Calculated properties

| Crystal | Space group | System | Method | Barrier for electrons from rutile TiO2 by HSE06 [eV] | Barrier for holes from rutile TiO2 by HSE06 [eV] | Limiting barrier from rutile TiO2 by HSE06 [eV] |
|---|---|---|---|---|---|---|
| Sn2GeS3 (1 0 0) surface | Pnma | against: TiO2 | band alignment (HSE06, as a correction to r2SCAN+rVV10) | 1.65 | -3.90 | -3.90 |